Calculated properties

DFT (PBEsol) run on tetragonal FeCoPtNi (I-4m2, No. 119) finished: conventional cell volume (Z = 2) = 95.38 Å³
DFT (r2SCAN) run on rhombohedral SrYS2 (R-3m, No. 166) finished: cell volume (hexagonal axes, Z = 6) = 574.1 Å³, volume per atom = 23.92 Å³